I4/mmm MoSi2(001) on Ibam Ba2ZnBi2(010)
functional: r²SCAN+rVV10
remark: this method failed a lab check: work of separation
work of separation: 1.10 J/m²

ZrFe3 (space group P6_3/mmc, hexagonal)
functional: DFT-r2SCAN
mean Bader charge (Zr): 1.44 e
mean Bader charge (Fe): -0.48 e

RaEu2NiO5 (space group Immm)
functional: r²SCAN+U
distance to the next valence band of its spin: 0.12 eV

Ba2MnThSe5 (space group Cmc2_1, orthorhombic)
functional: DFT-r2SCAN
Neel temperature: 23 K
mean field temperature: 114 K
Curie Weiss temperature: -114 K
magnon bandwidth: 12 meV
fastest magnon speed: 7.9 km/s

Sr4InSn3 (space group Pmm2, orthorhombic)
functional: DFT-r2SCAN
states at Fermi level with spin-orbit coupling: 0.26 per eV per atom

CoIr5 (space group P4/mmm, tetragonal)
functional: MACE-MPA-0 (machine-learned potential)
volume: 13.9 Å³ per atom

ZrCuSi (space group Pnma, orthorhombic)
functional: DFT-r2SCAN
highest phonon frequency: 382 cm-1
mean phonon frequency: 217 cm-1
Debye temperature of the mean phonon frequency: 417 K
widest phonon gap: 63 cm-1
zero point energy: 40.4 meV/atom
isochoric specific heat at 298 K: 0.369 J/(g K)

Nb3SBr7 (space group P3m1, trigonal), T = 300 K
functional: r²SCAN+rVV10
median speed (heat carriers along the best direction): 1.9 km/s
median lifetime (heat carriers along the best direction): 19 ps

Cu8ZnIn3 (space group R3m)
functional: DFT-r2SCAN
states at the Fermi level: 0.31 per eV per atom

Nb2Cr (space group I4/mmm, tetragonal), neutral chromium vacancy defect, 27-site supercell, μ_Cr at the Cr-rich limit
functional: SOGGA
remark: doubtful: it includes the strain energy of another functional's geometry
defect formation energy: 2.14 eV

HgCdTe (Hg fraction 0.629) (space group F-43m, cubic), disordered solid solution
functional: DFT-HSE06
calculated band gap with spin-orbit coupling: 0.25 eV
calculated gap bowing: 0.10 eV

MgIn2SnO6 (space group Ibca, orthorhombic)
functional: DFT-HSE06
energy of formation: -1.88 eV per atom

Li4MnPdO6 (space group C2)
functional: r²SCAN+U
calculated band gap: 2.07 eV

Cd2Ge2As3P (space group C2)
functional: HSE06, with r²SCAN's spin-orbit correction
calculated band gap in the cell: 0.78 eV

monoclinic hafnia (space group P2_1/c, monoclinic), substitutional indium on the hafnium site paired with fluorine in an interstitial position
functional: DFT-HSE06
remark: In_Hf–F_i(0) can rearrange into a lower defect; the host may rearrange around In_Hf–F_i(0); In_Hf–F_i can rearrange into a lower defect; the host may rearrange around F_i(0); F_i can rearrange into a lower defect
binding energy (positive if they attract) (between neutral defects): 1.76 eV

LaSnO (space group P4/nmm, tetragonal), (102) surface
functional: DFT-r2SCAN
surface energy: 0.73 J/m²

La4YSc3Se8 (space group R-3m, rhombohedral)
functional: DFT-r2SCAN
colour CIELAB (L*): 61
colour CIELAB (a*): 12
colour CIELAB (b*): 33
colour CIELAB (C*): 35

CuAu6Al2 (space group Fmmm, orthorhombic)
functional: DFT-r2SCAN
states at Fermi level with spin-orbit coupling: 0.28 per eV per atom

Rh2TaSi (space group I4/mmm)
functional: DFT-r2SCAN
bulk modulus: 257 GPa

ScAg2 (space group I4/mmm, tetragonal)
functional: DFT-r2SCAN
states at the Fermi level per eV per atom of its element (Sc 3d): 0.59
states at the Fermi level per eV per atom of its element (Ag 4d): 0.022

Ti3Co2Pt (space group P4/mmm)
functional: r²SCAN + spin-orbit coupling
orbital moments (spins along c, Co): 0.045 μB
orbital moments (spins along c, Pt): 0.001 μB
orbital moments (spins along [110], Co): 0.044 μB

Cr2WCo5 (space group Cmmm, orthorhombic)
functional: SOGGA
density of states within about 0.2 eV of the Fermi level: 1.225 states/eV per atom
spin polarisation near the Fermi level: 1.50 %
largest spin moment on one atom: 0.195 μB

Cu2HgSiTe3Se (space group Cm, monoclinic), substitutional magnesium on the copper site
functional: r²SCAN+rVV10 with HSE06 band edges
transition level above valence band (+1/0): 0.70 eV
transition level below conduction band (+1/0): 0.01 eV

Sr2MgV2O8 (space group R-3m)
functional: DFT-PBEsol
volume: 13.2 Å³ per atom